DFT results

Compound & Symmetry & Theory & Remark & Result \\
\hline
Au2K & P6/mmm & PBE+D3 & - & unit-cell volume 80.82 Å³; number of atoms in the cell 3 \\
Mg4NSbCl2 & I-4m2 & PBEsol & - & unit-cell volume 310.5 Å³; number of atoms in the cell 16 \\
In2STe2 & I41md & r2SCAN & - & unit-cell volume (Z = 4) 822.6 Å³ \\
KNaLi4Ag2I8 & Cm & r2SCAN & - & unit-cell volume 1201 Å³; number of formula units Z 2; volume per atom 37.53 Å³ \\
Hg3Li & P63/mmc & r²SCAN+rVV10 & - & unit-cell volume 164.3 Å³; number of formula units Z 2 \\
HfV3Bi2 & Cmcm & PET-OMat-S (machine-learned potential) & - & unit-cell volume (Z = 4) 496.2 Å³ \\
C4N5S3 & P-1 & r²SCAN+rVV10 & - & unit-cell volume (24 atoms) 319.6 Å³ \\
AlCu4Co2 & Cm & HSE06 & doubtful & unit-cell volume 173.2 Å³; number of atoms in the cell 14 \\
RbCsI2Cl12 & R-3m & PET-MAD-S 1.6+D3(BJ) (machine-learned potential) & - & unit-cell volume (hexagonal axes, 48 atoms) 1473 Å³ \\
Ni2O5S & C2/m & r²SCAN+U & - & unit-cell volume (32 atoms) 387.8 Å³ \\
InMgLi2 & Fm-3m & PBEsol & - & unit-cell volume (Z = 4) 295.2 Å³ \\
In2La3Si & P-3m1 & r²SCAN+SOC & - & unit-cell volume (6 atoms) 173.3 Å³ \\